Computed values

[r2SCAN+rVV10] tetragonal Ba2Nd2Mg2H in I-4: unit-cell volume = 946.1 Å³, number of formula units Z = 4
[GFN1-xTB (tight binding)] monoclinic Ga4P3As in Cm: unit-cell volume = 365.3 Å³, number of formula units Z = 2, volume per atom = 22.83 Å³